Calculated properties

Task: estimate the DFT (r2SCAN) result for BaCuSi [P2_13].
Answer: 5p-projected electron count per Ba site in the occupied bands 6.0, occupied Ba 5p band centre relative to E_F -13.75 eV, 3d-projected electron count per Cu site in the occupied bands 9.7, occupied Cu 3d band centre relative to E_F -3.45 eV, 3p-projected electron count per Si site in the occupied bands 3.8 and occupied Si 3p band centre relative to E_F -2.20 eV

Task: estimate the DFT (r2SCAN) result for La2NiGe3 [P6/mmm].
Answer: 5d-projected electron count per La site in the occupied bands 2.1, occupied La 5d band centre relative to E_F -2.36 eV, 4f-projected electron count per La site in the occupied bands 0.2, occupied La 4f band centre relative to E_F -1.71 eV, 3d-projected electron count per Ni site in the occupied bands 8.9 and occupied Ni 3d band centre relative to E_F -1.86 eV

Task: estimate the r²SCAN+rVV10 result for Ba6TlSb2I3 [C2/m].
Answer: 5p-projected electron count per Ba site in the occupied bands 6.0, occupied Ba 5p band centre relative to the VBM -14.34 eV, 6s-projected electron count per Tl site in the occupied bands 1.7, occupied Tl 6s band centre relative to the VBM -6.19 eV, 6p-projected electron count per Tl site in the occupied bands 3.2 and occupied Tl 6p band centre relative to the VBM -0.57 eV

Q: What does DFT (r2SCAN) give for Zr5Ir2In4 [Pbam]?
A: The 4d-projected electron count per Zr site in the occupied bands is 3.0, the occupied Zr 4d band centre relative to E_F is -2.41 eV, the 5d-projected electron count per Ir site in the occupied bands is 8.0, the occupied Ir 5d band centre relative to E_F is -3.42 eV, the 5s-projected electron count per In site in the occupied bands is 1.1 and the occupied In 5s band centre relative to E_F is -6.41 eV.

Task: estimate the r²SCAN+rVV10 result for C4H4F3LiO6S [P2_1/c].
Answer: 3p-projected electron count per S site in the occupied bands 1.4, occupied S 3p band centre relative to the VBM -5.61 eV, 2p-projected electron count per F site in the occupied bands 5.1 and occupied F 2p band centre relative to the VBM -5.06 eV

Task: estimate the r²SCAN+rVV10 result for CoNbTe2 [P2_1/c].
Answer: 3d-projected electron count per Co site in the occupied bands 7.9, occupied Co 3d band centre relative to E_F -2.25 eV, 4d-projected electron count per Nb site in the occupied bands 4.4, occupied Nb 4d band centre relative to E_F -2.77 eV, 5s-projected electron count per Te site in the occupied bands 1.8 and occupied Te 5s band centre relative to E_F -11.85 eV

Task: estimate the DFT (r2SCAN) result for CaTi2Rh2 [I4/mmm].
Answer: 3d-projected electron count per Ti site in the occupied bands 2.8, occupied Ti 3d band centre relative to E_F -2.16 eV, 4d-projected electron count per Rh site in the occupied bands 8.4 and occupied Rh 4d band centre relative to E_F -3.14 eV

Task: estimate the DFT (r2SCAN) result for LiSr4B3N6 [Im-3m].
Answer: 2p-projected electron count per B site in the occupied bands 1.6, occupied B 2p band centre relative to the VBM -3.14 eV, 2p-projected electron count per N site in the occupied bands 4.4 and occupied N 2p band centre relative to the VBM -2.27 eV